DFT results

Q: What does DFT (r2SCAN) give for orthorhombic BaPtSi (Cmce, no. 64)?
A: The volume of the conventional unit cell (Z = 8) is 641.8 Å³.

Task: estimate the DFT (LDA) result for monoclinic MgPb3Sr2 (Cm, no. 8).
Answer: unit cell volume 366.4 Å³ and number of atoms in the cell 12

Task: estimate the DFT (r2SCAN) result for pyrochlore Y2Hf2O7 (Fd-3m).
Answer: unit cell volume (88 atoms) 1144 Å³ and volume per atom 13.00 Å³

Q: What does DFT (r2SCAN) give for orthorhombic PdPt3Zn7 (Cmcm, no. 63)?
A: The cell volume V is 653.0 Å³ and the number of atoms in the cell is 44.

Task: estimate the DFT-PBEsol result for FeB-type hafnium monosilicide (Pnma, no. 62).
Answer: volume of the conventional unit cell (Z = 4) 134.2 Å³

Q: What does hybrid DFT (HSE06) give for t-hafnium oxide?
A: The conventional cell volume (Z = 2) is 66.31 Å³.

Q: What does DFT-PBEsol give for hexagonal CCuTi2 (P63/mmc, no. 194)?
A: The unit cell volume (8 atoms) is 100.9 Å³ and the volume per atom is 12.61 Å³.

Q: What does SevenNet-0 (machine-learned potential) give for rhombohedral O8Si3Zr (R3m, no. 160)?
A: The unit cell volume (hexagonal axes, Z = 3) is 730.0 Å³.

Q: What does HSEsol give for Ba24Mo8O47S (P1)?
A: The unit cell volume (Z = 1) is 1282 Å³.

Q: What does hybrid DFT (HSE06) give for monoclinic CdHg2S3 (Cc, no. 9)?
A: The unit-cell volume (24 atoms) is 619.2 Å³.

Q: What does PET-OMat-S (machine-learned potential) give for Zr2NbN3 (P-3m1)?
A: The cell volume (Z = 1) is 70.47 Å³.

Task: estimate the PET-MAD-S 1.6 (machine-learned potential) result for zircon-type scandium vanadate.
Answer: volume of the conventional unit cell 282.2 Å³ and number of atoms in the cell 24

Task: estimate the PET-OMat-S (machine-learned potential) result for diopside (calcium magnesium metasilicate).
Answer: volume of the conventional unit cell (40 atoms) 457.0 Å³

Q: What does r2SCAN+D3(BJ) give for rhombohedral tungsten dioxide (WO2) (R3m, no. 160)?
A: The volume of the unit cell (hexagonal axes, 9 atoms) is 102.9 Å³ and the volume per atom is 11.43 Å³.

Q: What does DFT-PBEsol give for orthorhombic CdPb3Se3Sn2Te3 (Amm2, no. 38)?
A: The cell volume V (Z = 2) is 703.6 Å³ and the volume per atom is 29.32 Å³.

Task: estimate the HSE06+D3 result for tetragonal Au2Zr (I4/mmm, no. 139).
Answer: unit cell volume (Z = 2) 106.8 Å³

Task: estimate the r2SCAN+rVV10 result for monoclinic N4SiSnZn2 (Pc, no. 7).
Answer: unit-cell volume 187.2 Å³ and number of formula units Z 2

Q: What does r2SCAN+rVV10 give for β-magnesium pyrophosphate (C2/m, no. 12)?
A: The conventional cell volume (22 atoms) is 232.5 Å³ and the volume per atom is 10.57 Å³.

Task: estimate the MACE-MPA-0 (machine-learned potential) result for Nb4Ru3Mo2 (P-3m1).
Answer: conventional cell volume (Z = 1) 145.4 Å³

Task: estimate the MACE-MPA-0 (machine-learned potential) result for cubic O6SeSr2Zn (Fm-3m, no. 225).
Answer: volume of the conventional unit cell (Z = 4) 487.8 Å³

Task: estimate the hybrid DFT (HSE06) result for Pb4MnSe2Te3 (I4mm) (remark: not the ground state).
Answer: cell volume V (20 atoms) 620.4 Å³

Task: estimate the PET-OMAD-S (machine-learned potential) result for cubic Al2RhRu (Fm-3m, no. 225).
Answer: cell volume V (16 atoms) 209.2 Å³ and volume per atom 13.08 Å³

Task: estimate the DFT (r2SCAN) result for cubic Al2Co (Fm-3m, no. 225).
Answer: volume of the unit cell (Z = 4) 176.9 Å³

Task: estimate the DFT (r2SCAN) result for monoclinic GeIn2S4Sn (P2/m, no. 10).
Answer: unit cell volume 177.5 Å³, number of formula units Z 1 and volume per atom 22.18 Å³